DFT results

Calculations on hexagonal CaY2S3 (No. 194) with DFT (r2SCAN) yield a density of 3.98 g/cm³, an energy above competing phases of 58 meV/atom, a cohesive energy of 5.47 eV/atom and a states at Fermi level of 0.27 per eV per atom.
With DFT (r2SCAN), we obtain for orthorhombic ZrFe5Ge (No. 51) a density of 7.56 g/cm³, an energy above competing phases of 54 meV/atom, a cohesive energy of 4.91 eV/atom and a states at Fermi level of 0.64 per eV per atom.
Calculations on triclinic Cs4Hf3O7(O2) (No. 2) with DFT (r2SCAN) yield a density of 6.09 g/cm³, an energy above competing phases of 25 meV/atom and a cohesive energy of 5.69 eV/atom.
Experiment gives AlSb (F-43m) a density of 4.26 g/cm³ (300 K). Experiment gives AlSb (zincblende, F-43m) a cohesive energy of 3.58 eV per atom. With DFT (r2SCAN), we obtain for hexagonal aluminum antimonide (No. 186) a density of 4.19 g/cm³, an energy above competing phases of -267 meV/atom and a cohesive energy of 3.34 eV/atom.
Calculations on monoclinic Sr2ZnNAs (No. 11) with DFT (r2SCAN) yield a density of 4.838 g/cm³, a mean distance to the nearest neighbour of 2.280 Å, a lattice constant a of 6.884 Å, a lattice constant b of 4.025 Å, a lattice constant c of 8.588 Å and a β of the conventional cell of 108.1 °.
Calculations on orthorhombic MgCu2O3 (No. 65) with DFT (r2SCAN) yield a density of 5.362 g/cm³, a mean distance to the nearest neighbour of 1.935 Å, a lattice constant a of 3.882 Å, a lattice constant b of 10.89 Å, a lattice constant c of 2.922 Å and a mean distance from the Mg site to its 8 nearest neighbours of 2.324 Å.
In the lab, CuFeO2 (R-3m) shows a density of 5.41 g/cm³ (delafossite, natural mineral). Calculations on 3R-cuprous ferrite with r²SCAN+U yield a density of 5.48 g/cm³ and an energy above competing phases of 7 meV/atom.
With DFT (r2SCAN), we obtain for trigonal RbLiCdO2 (No. 156) a density of 5.040 g/cm³, a mean distance to the nearest neighbour of 2.282 Å, a lattice constant a of 3.544 Å, a lattice constant c of 7.174 Å and a mean distance from the Rb site to its 9 nearest neighbours of 2.960 Å.
With r²SCAN+rVV10, we obtain for Si–Al–O–N glass (22.1 at.% Si, 18.1 at.% Al, 37.1 at.% O and 22.7 at.% N) (remark: a learned potential made the glass) a density of 2.93 g/cm³.
With r²SCAN+D4, we obtain for monoclinic ScSbS3 (No. 11) a density of 3.74 g/cm³ and an energy above competing phases of 48 meV/atom.
Calculations on rhombohedral CaIn2GeO6 (No. 146) (ordered R3 structure with 60% unlike-atom pairs) with DFT (r2SCAN) yield a density of 5.745 g/cm³, a mean distance to the nearest neighbour of 1.996 Å, a lattice constant a of 5.371 Å and a lattice constant c of 30.43 Å.
With a learned potential, we obtain for amorphous Si79Y11Sr10 oxide a density of 2.729 g/cm³, a number density of 66.566 atoms/nm³ and a mean coordination of the cations of 4.495.
With DFT (r2SCAN), we obtain for monoclinic Li2Sn3PbTe6 (No. 12) a density of 6.223 g/cm³, a mean distance to the nearest neighbour of 3.032 Å, a lattice constant a of 19.14 Å, a lattice constant b of 4.362 Å, a lattice constant c of 8.863 Å and a β of the conventional cell of 104.4 °.
Calculations on BaGaF5 (P212121) with DFT (r2SCAN) yield a density of 5.14 g/cm³, an energy above competing phases of -77 meV/atom and a cohesive energy of 4.85 eV/atom.
With r²SCAN+U, we obtain for MoO (P42/mmc) a density of 6.50 g/cm³ and an energy above competing phases of 245 meV/atom.
With DFT (r2SCAN), we obtain for Rh2TiSn (I4/mmm) a density of 9.96 g/cm³, an energy above competing phases of -40 meV/atom, a cohesive energy of 5.49 eV/atom and a states at Fermi level of 0.38 per eV per atom.
With DFT (r2SCAN), we obtain for PbSbTe3 (Cm) a density of 6.89 g/cm³, an energy above competing phases of 79 meV/atom, a cohesive energy of 2.62 eV/atom and a states at Fermi level of 0.36 per eV per atom.
Calculations on hexagonal Pt2Au (No. 194) with DFT (r2SCAN) yield a density of 20.32 g/cm³, an energy above competing phases of 45 meV/atom, a cohesive energy of 4.88 eV/atom and a states at Fermi level of 1.02 per eV per atom.
Calculations on tetragonal Ti3Si (No. 86) with DFT (r2SCAN) yield a density of 4.35 g/cm³, an energy above competing phases of 8 meV/atom, a cohesive energy of 5.21 eV/atom and a states at Fermi level of 0.69 per eV per atom.
Calculations on cubic WRh2Zn (No. 225) with DFT (PBEsol) yield a density of 13.42 g/cm³, an energy above competing phases of 256 meV/atom and a states at Fermi level of 1.21 per eV per atom.
With DFT (r2SCAN), we obtain for WMoN glass (atomic ratio W:Mo:N = 55:40:5) (remark: a learned potential made the glass) a density of 14.690 g/cm³, a mean coordination of 12.505, a mean bond length of 2.862 Å and a formation energy of 0.349 eV/atom.
Calculations on monoclinic PtTi5O12 (No. 13) with r²SCAN+U yield a density of 5.58 g/cm³ and an energy above competing phases of 21 meV/atom.
Calculations on hexagonal Mg19SbCN9S2 (No. 194) with DFT (r2SCAN) yield a density of 2.87 g/cm³, an energy above competing phases of 43 meV/atom and a cohesive energy of 3.73 eV/atom.
Calculations on hexagonal CsTaSe3 (No. 194) with HSEsol yield a density of 6.20 g/cm³ and an energy above competing phases of 25 meV/atom.